DFT results

Within DFT-r2SCAN, rhombohedral Co3Fe4 (space group No. 160) is found to have an ωp of 6.52 eV, a √⟨v_F²⟩ of 6.37 ×10⁵ m/s, a figure of merit ρ0λ of 9.59 ×10⁻¹⁶ Ω m², a minimum plasma frequency of 6.32 eV, a largest principal value of ωp of 6.62 eV and a ρ0λ along the best axis of 9.01 ×10⁻¹⁶ Ω m².